Simulation summary

Ba2NiUS5 in No. 36
functional: r2SCAN+rVV10
energy above hull: 20 meV/atom
cohesive energy: 5.24 eV/atom
states at Fermi level: 0.26 per eV per atom
unenhanced Sommerfeld coefficient: 5.49 mJ/(mol K²)
density: 5.30 g/cm³
formation energy with spin-orbit coupling: -1.824 eV/atom

Ti2GeSi in No. 11
functional: r2SCAN
energy above hull: 15 meV/atom
cohesive energy: 5.19 eV/atom
states at Fermi level: 0.24 per eV per atom
unenhanced Sommerfeld coefficient: 2.28 mJ/(mol K²)
density: 5.32 g/cm³